Simulation summary

Crystal  Symmetry  System  Theory  Remark  Result
LaPtCuAl5  Imm2  -  r2SCAN  -  energy above hull 18 meV/atom; cohesive energy 4.63 eV/atom; states at Fermi level 0.31 per eV per atom; unenhanced Sommerfeld coefficient 5.84 mJ/(mol K²); density 6.10 g/cm³; formation energy with spin-orbit coupling -0.691 eV/atom
CoPt2Cu3  Pmmm, orthorhombic  +0.5% biaxial strain in the (001) plane  PBEsol+DMFT  -  electronic heat capacity coefficient γ 51.516 mJ/(mol K²)
Sc5IrGa2  I4/mcm, tetragonal  -  r2SCAN  -  energy above hull 78 meV/atom; cohesive energy 4.76 eV/atom; states at Fermi level 0.67 per eV per atom; unenhanced Sommerfeld coefficient 12.64 mJ/(mol K²); density 5.73 g/cm³; formation energy with spin-orbit coupling -0.647 eV/atom
Ti2Ag  I4/mmm  (101) surface, 5.6 Å film  PBEsol+DMFT  -  electronic heat capacity coefficient γ 21.729 mJ/(mol K²)
Ba2Zn3Al4Sn  P-4m2, tetragonal  -  r2SCAN  -  energy above hull 59 meV/atom; cohesive energy 2.91 eV/atom; states at Fermi level 0.37 per eV per atom; unenhanced Sommerfeld coefficient 8.7 mJ/(mol K²); density 4.97 g/cm³; formation energy with spin-orbit coupling -0.297 eV/atom
Ag2GaGeSe4  I-4, tetragonal  -  r2SCAN+rVV10  -  energy above hull 104 meV/atom; cohesive energy 3.31 eV/atom; states at Fermi level 0.51 per eV per atom; unenhanced Sommerfeld coefficient 9.52 mJ/(mol K²); density 5.47 g/cm³
PdSeS  C2/m  -  r2SCAN  -  energy above hull 49 meV/atom; cohesive energy 3.48 eV/atom; states at Fermi level 0.04 per eV per atom; unenhanced Sommerfeld coefficient 0.30 mJ/(mol K²); density 5.86 g/cm³
Ge29As12Te59 glass  -  -  r2SCAN+rVV10  a learned potential made the glass  vibrational entropy at 300 K 5.53 k_B per atom; zero-point energy 21.3 meV/atom